Calculated properties

K$_{2}$SrCdSb$_{2}$ (potassium strontium cadmium antimonide) (space group Pmc2$_{1}$, #26)
functional: r2SCAN with spin–orbit coupling
remark: The undoped crystal's own electrons and holes change the coefficient by 10 μV/K or more up to 10¹⁸ per cm³ at 600 K and up to 10¹⁹ at 900 K, and the second set's often at heavier doping and lower temperature too. Those values hang on the gap, and on giving electrons and holes the same relaxation time. r2SCAN usually makes a gap too narrow. HSE06 gives these bands a gap of 0.73 eV
intrinsic Seebeck coefficient along the c axis at 300 K: -219 μV/K
intrinsic Seebeck coefficient along the c axis at 600 K: -158 μV/K
intrinsic Seebeck coefficient along the c axis at 900 K: -112 μV/K

trigonal VWS3Te (space group #156)
functional: HSE06+D3(BJ)
total magnetic moment per atom: 0.18 Bohr magnetons per atom

SrSiN$_{2}$ (space group P2$_{1}$/c, #14), Sm incorporated on the Sr sublattice
functional: r2SCAN with HSE06 band edges
PL band width W(300 K) for hole capture by the 0 state: 0.57 eV

non-crystalline SiO$_{2}$, Eu incorporated on the Si site
functional: HSE06 hybrid DFT
remark: this method missed its lab check; a learned potential made the glass; HSE06 spreads holes too much in silica; often inside a band
trap level σ over sites (vertical transition -1 → -2, energies from E$_{v}$): 0.30 eV

magnesium thiogallate (space group R3m, #160)
functional: LAK
remark: doubtful
harmonic mean of the directional hole effective masses: 0.914 m_e

ordered SnTe$_{0.2}$Se$_{0.8}$ (space group I4, #79)
functional: r2SCAN+rVV10
effective mass of electrons: 0.20 m_e

SnAg$_{2}$SiTe$_{4}$ (space group Fmm2, #42), free carriers (electrons)
functional: r2SCAN with spin–orbit coupling
remark: The undoped crystal's own electrons and holes change the coefficient by 10 μV/K or more up to 10¹⁸ per cm³ at 600 K and up to 10¹⁹ at 900 K, and the second set's often at heavier doping and lower temperature too. Those values hang on the gap, and on giving electrons and holes the same relaxation time. r2SCAN usually makes a gap too narrow. HSE06 gives these bands a gap of 0.70 eV
largest ratio of power factor to scattering time at 300 K: 27 ×10¹⁰ W/(m K² s)
largest ratio of power factor to scattering time at 600 K: 65 ×10¹⁰ W/(m K² s)
largest ratio of power factor to scattering time at 900 K: 90 ×10¹⁰ W/(m K² s)

Ce$_{3}$Si$_{2}$S$_{8}$Cl (space group C2/c, #15)
functional: r2SCAN meta-GGA
calculated energy band gap: 0.98 eV
measured: band gap 2.77 eV (monoclinic)

RuAs$_{4}$ (ruthenium arsenide) (space group C222$_{1}$, #20)
functional: DFT-LDA
remark: doubtful: the gap is so narrow that the bands may be inverted
effective mass of electrons: 0.35 m_e

Pmc21 AlInN2(100) [wurtzite (11-20)] on Pnma Mg2SiO4(101)
functional: r2SCAN+rVV10
work per unit area to separate the interface into two free surfaces: 1.76 J m⁻²
shortest nearest-neighbor distance across the interface: 2.00 Å
interface dipole: 0.813 eV

Ba5MgAg2 (space group I4/mcm)
functional: r2SCAN meta-GGA
asymmetry parameter η of the Mg EFG tensor: 0.00

Au$_{3}$Sn$_{2}$Bi$_{2}$ intermetallic (space group C2/m, #12)
functional: r2SCAN+rVV10
bulk modulus B: 70 GPa

MoCuO$_{3}$F$_{2}$ (space group P2$_{1}$/m, #11)
functional: r2SCAN meta-GGA
elastic constant C$_{46}$: -10.8 GPa

AlGaCu$_{2}$SeS$_{3}$ (space group P1, #1)
functional: r2SCAN meta-GGA
remark: without LO-TO splitting
maximum zone-center phonon frequency (no LO-TO splitting): 432 cm^-1

NiPaIrO$_{6}$ (nickel protactinium iridium oxide) (space group P4$_{2}$nm, #102)
functional: r2SCAN+U shifted to the HSE06 gap
long-wavelength refractive index: 2.62
high-frequency dielectric constant: 6.88
589 nm refractive index: 3.03
Δn(λ → ∞): 0.017
optical anisotropy Δn (589 nm): 0.015
photon energy hν at the 1 per micron onset of direct absorption: 1.67 eV

CuBO$_{2}$ (space group I$\bar{4}$2d, #122)
functional: r2SCAN meta-GGA
largest ω$_{LO}$ among the polar modes: 1062 cm^-1